Computed values

ScInGaAlAs4 (Pm) was studied in GLLB-SC, where its theoretical smallest direct gap equals 1.214 eV.